Simulation summary

Crystal & Space group & Theory & Density of states at the Fermi energy [per eV per atom] \\
\hline
hexagonal Al$_{3}$Au$_{2}$Hf$_{3}$Ni & P$\bar{6}$2m, hexagonal & DFT (r2SCAN) & 0.33 \\
Ba2MgAl2 & C2/m & DFT (r2SCAN) & 0.69 \\
orthorhombic B$_{7}$RhSc$_{3}$ & Cmcm, orthorhombic & DFT (r2SCAN) & 0.27 \\
monoclinic Ba$_{2}$NbO$_{6}$Sr & C2/m, monoclinic & DFT (r2SCAN) & 0.62 \\